First-principles data

Q: What does r2SCAN+rVV10 give for a-SiO₂–PbO (43.1 mol% SiO₂, 56.9 mol% PbO) (remark: a learned potential made the glass)?
A: The mean Born charge of O is -2.12 e, the mean Born charge of Pb is 2.85 e and the mean Born charge of Si is 3.31 e.

Task: estimate the r2SCAN+rVV10 result for a-Sn₀.₇₅W₀.₁₅In₀.₁O₂.₁ (remark: a learned potential made the glass).
Answer: mean Born charge of In 3.53 e, mean Born charge of O -2.09 e, mean Born charge of Sn 4.23 e and mean Born charge of W 5.67 e

Q: What does r2SCAN+rVV10 give for a-Zr₀.₇₈Ta₀.₂₂O₂.₁₁ (remark: a learned potential made the glass)?
A: The mean Born charge of O is -2.57 e, the mean Born charge of Ta is 6.00 e and the mean Born charge of Zr is 5.26 e.

Task: estimate the r2SCAN+rVV10 result for melt-quenched amorphous Hf0.4Ta0.35La0.25Ox (remark: a learned potential made the glass).
Answer: mean Born charge of Hf 5.01 e, mean Born charge of La 4.34 e, mean Born charge of O -2.49 e and mean Born charge of Ta 5.73 e

Q: What does r2SCAN+rVV10 give for a-Ti₀.₈₅Bi₀.₁W₀.₀₅O₂ (remark: a learned potential made the glass)?
A: The mean Born charge of Bi is 4.83 e, the mean Born charge of O is -2.70 e, the mean Born charge of Ti is 5.35 e and the mean Born charge of W is 7.11 e.

Q: What does r2SCAN+rVV10 give for a-Si₀.₅₃Zr₀.₂₁La₀.₁₄P₀.₁₂O₁.₉₉ (remark: a learned potential made the glass)?
A: The mean Born charge of La is 4.02 e, the mean Born charge of O is -1.90 e, the mean Born charge of P is 3.70 e, the mean Born charge of Si is 3.40 e and the mean Born charge of Zr is 4.63 e.

Q: What does r2SCAN+rVV10 give for amorphous silicon aluminum oxynitride (Al/(Si+Al) = 0.21, N/(N+O) = 0.27) (remark: a learned potential made the glass)?
A: The mean Born charge of Al is 2.69 e, the mean Born charge of N is -2.09 e, the mean Born charge of O is -1.75 e and the mean Born charge of Si is 3.17 e.

Q: What does r2SCAN+rVV10 give for amorphous Zn49In39Al12 oxide (remark: a learned potential made the glass)?
A: The mean Born charge of Al is 2.71 e, the mean Born charge of In is 3.17 e, the mean Born charge of O is -2.06 e and the mean Born charge of Zn is 2.09 e.

Task: estimate the r2SCAN+rVV10 result for a-In₀.₁₉Ge₀.₁₃Sb₀.₁₉Se₀.₄₉ (remark: a learned potential made the glass).
Answer: mean Born charge of Ge 2.10 e, mean Born charge of In 3.12 e, mean Born charge of Sb 1.50 e and mean Born charge of Se -2.33 e

Task: estimate the r2SCAN+rVV10 result for a-Si₀.₈₄Na₀.₁₆O₁.₇₆ (remark: a learned potential made the glass).
Answer: mean Born charge of Na 1.07 e, mean Born charge of O -1.61 e and mean Born charge of Si 3.16 e

Q: What does r2SCAN+rVV10 give for a-Ti₀.₅₅Ta₀.₄₅O₂.₂₂₅ (remark: a learned potential made the glass)?
A: The mean Born charge of O is -2.59 e, the mean Born charge of Ta is 6.42 e and the mean Born charge of Ti is 5.21 e.